Ti<sub>2</sub>AlN(0001)/4H SiC(0001)A junction, coincidence cell 2 by r2SCAN+rVV10 (remark: this method failed a lab check: work of separation) -> work of separation W<sub>sep</sub> 5.47 J m⁻²
InGaZnO<sub>4</sub>(11-20)/In<sub>6</sub>WO<sub>12</sub>(11-20) junction by r2SCAN+rVV10 -> work of separation W<sub>sep</sub> 1.63 J m⁻², shortest interfacial contact distance 1.87 angstrom, interfacial dipole 0.62 eV
Pmc21 ScAlN2(010) [wurtzite (10-10)] on P42/mnm SnO2(110), fit 4 by r2SCAN+rVV10 -> work of separation W<sub>sep</sub> 1.64 J m⁻², shortest interfacial contact distance 2.19 angstrom, interfacial dipole -2.21 eV
K<sub>3</sub>Bi(0001)/Mg<sub>3</sub>Nb<sub>6</sub>O<sub>11</sub>(0001) junction by r2SCAN+rVV10 -> work of separation W<sub>sep</sub> 1.34 J m⁻², shortest interfacial contact distance 2.39 angstrom, interfacial dipole -2.02 eV